{"formula": "indium monoselenide", "sg": "Fm-3m", "case": "on the lattice of InTe", "xc": "PW91", "electronic DOS in a window of about ±0.2 eV centered on the Fermi energy [states/eV per atom]": 0.604, "mean Fermi speed [10⁵ m/s]": 7.000}
{"formula": "Au3 Na2 Si1", "sg": "R-3m", "xc": "PBEsol with the coupling to phonons", "Sommerfeld coefficient [mJ/(mol K²)]": 6.15}
{"formula": "Ge1 Pd1 Se1", "sg": "P2_13", "xc": "DFT-r2SCAN", "formation energy per atom [eV atom⁻¹]": -0.41}
{"formula": "Al5 Mg24", "sg": "I-43m", "xc": "DFT-PBEsol", "formation energy per atom [eV atom⁻¹]": 0.11}
{"formula": "Cl1 Cu1 H3 O3 Zn1", "sg": "P2_1/m", "xc": "r²SCAN+rVV10", "largest altermagnetic band splitting [eV]": 0.13, "average AM spin splitting [eV]": 0.021, "stabilization energy of the best altermagnetic state over the best non-altermagnetic state [meV per magnetic atom]": -0.1}
{"formula": "Ba3 Fe2 O9 Rh1", "sg": "R-3m", "xc": "r²SCANh", "FM stabilisation energy against the most favourable competing order [meV per magnetic atom]": 2}
{"formula": "yttrium oxysulfide", "sg": "Pnma", "xc": "DFT-HSE06", "calculated minimum vertical gap between the valence and conduction bands [eV]": 3.83}
{"formula": "barium orthothiophosphate", "sg": "C2/c", "xc": "r²SCAN+rVV10", "net spin moment [μB/atom]": 0.00}